Computed values

Formula & Space group & Theory & Mean sound velocity (Debye average) [km s⁻¹] & Highest acoustic velocity v_max over all propagation directions [km s⁻¹] & Slowest speed of sound in any crystal direction [km s⁻¹] & Polycrystalline acoustic impedance [MRayl] & κ_min (Cahill, 300 K) [W/m-K] \\
\hline
Be2PoTe & P-4m2 & r²SCAN+rVV10 & 2.74 & 4.40 & 2.11 & 26.0 & 0.59 \\